Simulation summary

orthorhombic CuAsTe in Pnma | r2SCAN+rVV10 | unit-cell volume (12 atoms) 291.8 Å³ | volume per atom 24.32 Å³
Pd2AuIn3 in P-3m1 | DFT (LDA) | unit cell volume (6 atoms) 104.9 Å³ | volume per atom 17.48 Å³
rhombohedral RbNa2PuF6 in R3 | DFT-r2SCAN | unit cell volume (hexagonal axes, 30 atoms) 498.3 Å³
trigonal InTe in P-3m1 | r2SCAN+rVV10 | cell volume V 142.9 Å³ | number of atoms in the cell 4 | volume per atom 35.72 Å³
rhombohedral Ag3Pd3Sn2 in R3m | DFT-PBEsol | volume of the unit cell (hexagonal axes, 24 atoms) 401.8 Å³
orthorhombic InGa3PAs3 in Amm2 | DFT-r2SCAN | unit cell volume 376.1 Å³ | number of formula units Z 2
WAu5Pd2 in Fmmm | EAM (force field) | cell volume (Z = 4) 533.2 Å³
orthorhombic TaNb3C2N2 in Pmm2 | MACE-MPA-0 (machine-learned potential) | unit cell volume 88.57 Å³ | number of formula units Z 1
bromargyrite (AgBr) | DFT-PBEsol | volume of the conventional unit cell 183.5 Å³ | number of atoms in the cell 8
trigonal AgAuNiSn in P3m1 | DFT-PBEsol | cell volume 67.97 Å³ | number of atoms in the cell 4
trigonal La2PdAl6 in P-3m1 | DFT-r2SCAN | unit cell volume (9 atoms) 186.5 Å³ | volume per atom 20.72 Å³
rhombohedral Bi3SbSe6 in R3m | r2SCAN+D3(BJ) | unit cell volume (hexagonal axes) 855.3 Å³ | number of formula units Z 3
cubic Co2MnIn in Fm-3m | DFT-r2SCAN | unit cell volume 220.3 Å³ | number of formula units Z 4
cubic ErPt2 in Fd-3m | HSEsol | unit-cell volume (24 atoms) 426.7 Å³
rhombohedral Y3B2 in R-3m | rVV10 | unit cell volume (hexagonal axes) 344.3 Å³ | number of atoms in the cell 15
HfZr3NbN5 in I4mm | PET-OMAD-S (machine-learned potential) | cell volume V (20 atoms) 228.9 Å³ | volume per atom 11.45 Å³
orthorhombic Mg in Cmcm | DFT-PBEsol | unit-cell volume (4 atoms) 89.98 Å³ | volume per atom 22.49 Å³
Li2MgGeS2Se2 in C2 | PET-OMAD-S (machine-learned potential) | unit cell volume 350.3 Å³ | number of formula units Z 2
orthorhombic BaPb3S4 in Cmmm | PET-MAD-S 1.6 (machine-learned potential) | conventional cell volume (16 atoms) 453.6 Å³
cubic Ga8BiAs7 in F-43m | DFT-r2SCAN | unit cell volume (64 atoms) 1524 Å³ | volume per atom 23.81 Å³
orthorhombic CuHS in Pmn21 | r2SCAN+D4 | cell volume V (Z = 2) 85.92 Å³
triclinic Co2Pt3Ni in P1 | DFT-PBEsol | unit-cell volume (6 atoms) 78.31 Å³
cubic Kr in Fm-3m | HSE06+D3 | unit cell volume 219.4 Å³ | number of atoms in the cell 4
triclinic La4BiSbAsTe in P-1 | PET-OMat-S (machine-learned potential) | unit cell volume 542.1 Å³ | number of formula units Z 2
tetragonal Cu2BeO2 in I4/mmm | r2SCAN+U | cell volume V 258.8 Å³ | number of formula units Z 4 | volume per atom 12.94 Å³
B4NPAs2 in R3m | PET-OMat-S (machine-learned potential) | unit cell volume (hexagonal axes) 275.5 Å³ | number of atoms in the cell 24 | volume per atom 11.48 Å³
rhombohedral TiVO3 in R-3 | PET-OMat-S (machine-learned potential) | unit cell volume (hexagonal axes, 30 atoms) 330.6 Å³
trigonal In4Al2P3As3 in P3m1 | SevenNet-l3i5 (machine-learned potential) | volume of the conventional unit cell (Z = 1) 312.5 Å³ | volume per atom 26.04 Å³
monoclinic Sc3B2Al3N8 in Pm | DFT-r2SCAN | volume of the unit cell 172.0 Å³ | number of atoms in the cell 16
orthorhombic Mg2VN3 in Cmc21 | DFT-PBEsol | conventional cell volume 286.3 Å³ | number of formula units Z 4
cubic spinel ZnIn2O4 | r2SCANh | unit cell volume (Z = 8) 704.5 Å³
rhombohedral CsMnCrBr6 in R3 | r2SCAN+U+rVV10 | conventional cell volume (hexagonal axes, 27 atoms) 827.0 Å³ | volume per atom 30.63 Å³